DFT results

formula, space group, case, theory, "surface relaxation Δz of the outer Ga atoms (relative to the slab center, outward positive) [angstrom]", "surface relaxation Δz of the outer Al atoms (relative to the slab center, outward positive) [angstrom]", "surface relaxation Δz of the outer Sb atoms (relative to the slab center, outward positive) [angstrom]"
GaAlSb2, R3m, "(11-20) surface, ending in GaAlSb2 over GaAlSb2", r2SCAN+rVV10, -0.52, -0.52, 0.27